Simulation summary

According to r2SCAN, YMoN2 (Pnma) has an elongation of the equilibrium crystal shape of 1.068, a Wulff shape flatness of 1.03, an area fraction of the dominant facet family in the Wulff shape of 24 %, a Wulff-shape surface energy Σγ_hkl A_hkl/ΣA_hkl of 1.87 J/m², a formation energy of a 5-nanometer particle of -1.135 eV/atom and a sphericity of the equilibrium crystal shape of 0.95.
At the PBEsol+DMFT level, tetragonal BiMnRb (P4/nmm) (remark: not the ground state) shows a maximum PM-phase persistent d-shell moment of 3.932 Bohr magnetons and a max. instantaneous d moment of 4.006 Bohr magnetons.
According to PBEsol, KAl2NbO6 (C2/m) (remark: doubtful) has a reciprocal of the direction-averaged inverse hole effective mass of 1.632 m_e.
At the r2SCAN level, TaZn2 (P63/mmc) shows a ⟨V_Bader⟩(Ta) of 17.1 Å3 and a ⟨V_Bader⟩(Zn) of 13.3 Å3.
According to r2SCAN, tetragonal AlCd₂AgTe₄ (I4̄) has a V/N of 32.9 A^3/atom.
At the r2SCAN with spin–orbit coupling level, electrons in the conduction band of monoclinic TiHfCa₂O₆ (P2₁/c) shows a Seebeck coefficient (1e+18 cm⁻³ doping, 300 K) of -607 μV/K, a Seebeck coefficient (1e+19 cm⁻³ doping, 300 K) of -413 μV/K, a Seebeck coefficient (1e+20 cm⁻³ doping, 300 K) of -248 μV/K and a Seebeck coefficient (1e+21 cm⁻³ doping, 300 K) of -118 μV/K.
At the HSE06 level, monoclinic ZrBaSi₂O₇ (P2₁/c) shows a calculated VBM–CBM gap of 6.66 eV.
At the r2SCAN level, monoclinic AlGa₂BiO₆ (C2/c) shows a V/N of 13.5 A^3/atom.
According to r2SCAN+rVV10, Sn3Se4 (R-3m) (at 300 K) has a 50% quantile of the κL-weighted phonon frequency distribution for a 100 nm grain size of 46 cm-1 and a 90% quantile of the κL-weighted phonon frequency distribution for a 100 nm grain size of 80 cm-1.
According to PET-OMAD-S (machine-learned potential), CaPdAu4 (F-43m) has a minimum optical phonon frequency ω_min at the Γ point (imaginary modes negative) of 35.39 cm-1.
At the r2SCAN level, cubic ZnIrSc₆O (F4̄3m) shows a density ρ of 5.54 g/cm3, an energy relative to competing phases of 183 meV per atom, an atomization energy per atom of 4.93 eV/atom and a D(EF) of 1.08 per eV per atom.
According to LAK, orthorhombic Cu₄CaBaSi₄N₂ (Cmmm) (remark: doubtful: it includes the strain energy of another functional's geometry) has a ΔEf of -0.42 eV/atom.
According to PBEsol+DMFT, hexagonal Zn₆TaTi₂ (101̄0) (P6/mmm) (12.6 Å thin film) has a maximum PM-phase persistent d-shell moment of 0.636 Bohr magnetons, a max. instantaneous d moment of 1.826 Bohr magnetons and a quasi-particle mass in units of the bare band mass of 1.389.
According to r2SCAN, Ga2O3 (Fddd) has an incompressibility of 164 GPa. Experiment gives Ga2O3 (β, C2/m) a bulk modulus of 185 GPa (single crystal).
According to r2SCAN+U, Sr3CoTaO7 (Aea2) has an electron m* (∥ a) of 0.38 m_e and an electron effective mass along [010] of 0.39 m_e.
At the r2SCAN+U level, trigonal IrCoZnO₆ (P3̄1c) shows a Zn-3d N(EF) per eV per Zn atom of 0.051, a Co-3d N(EF) per eV per Co atom of 0.36, an Ir-5d N(EF) per eV per Ir atom of 1.02 and an O-2p N(EF) per eV per O atom of 0.34.
According to r2SCAN, rhombohedral Cu₆As (R3̄m) has a width of the hyperbolic region of 0.00 eV and an average imaginary part of the interband relative permittivity (800–2500 nm) of 28.
At the r2SCAN+U level, CaCo2Si4O12 (C2) shows an electron m* at 8° relative to the c axis of 15 m_e, an electron effective mass along [010] of 20 m_e and an effective mass of electrons at an angle of 8° to the normal of the (100) plane of 20 m_e.
At the r2SCAN+rVV10 level, Ag3RuCl6 (C2/m) shows a calculated VBM–CBM gap of 0.30 eV.
At the r2SCAN+U level, monoclinic FeZnAc₂O₆ (C2/m) shows a shortest Fe–O distance of 1.95 angstrom, a shortest Zn–O distance of 2.04 angstrom and a shortest Ac–O distance of 2.59 angstrom.
According to r2SCAN+U, Cu3Nb2O8 (P-1) has a critical temperature for antiferromagnetic order of 9.1 K, a mean-field ordering temperature of 21 K and a Weiss temperature of 13 K. When it is measured, the Néel temperature is 26 K.
At the r2SCAN with HSE06 band edges level, Ge vacancy in Cu2CdGeSe2S2 (C2) shows a number of unpaired electrons (q = +2) of 0.00, a number of unpaired electrons (q = +1) of 1, a number of unpaired electrons (q = 0) of 0.00, a number of unpaired electrons (q = -1) of 1, a number of unpaired electrons (q = -2) of 0.00 and a number of unpaired electrons (q = -3) of 1.
At the r2SCAN+rVV10 level, 2H-tungsten disulfide shows a layer exfoliation energy of 22.8 meV Å⁻².
At the r2SCAN level, monoclinic Ca₂SrF₇ (C2/m) shows a C46 of 6.3 GPa.